Computed values

When P₆Sn₂Sr₅ (space group Pbam) is calculated with DFT (r2SCAN), the computed E_P at the smallest direct gap is 0.10 eV.
When AsBrI₆Mg₂ (space group P1̄) is calculated with DFT (r2SCAN), the computed E_P at the smallest direct gap is 0.00 eV.
We ran DFT (r2SCAN) on AlSb (space group F-43m) and found that its computed E_P at the smallest direct gap is 17.56 eV.
We ran DFT (r2SCAN) on rocksalt magnesium sulphide and found that its computed E_P at the smallest direct gap is 15.59 eV.
When In₃O₆V (space group R3̄) is calculated with r2SCAN+U, the computed E_P at the smallest direct gap is 0.00 eV, the computed absorption onset offset E_onset − E_g is 1.09 eV, the birefringence at 589 nm is 0.017 and the RI at 589 nm is 2.18.
When chalcopyrite AgAlS2 (space group I-42d) is calculated with DFT (r2SCAN), the computed E_P at the smallest direct gap is 1.85 eV.
When Cd₃MgSe₄ (space group P4̄3m) (gap: HSE06, wavelength: 589, thickness: 500) is calculated with r2SCAN+rVV10, the computed E_P at the smallest direct gap is 10.19 eV.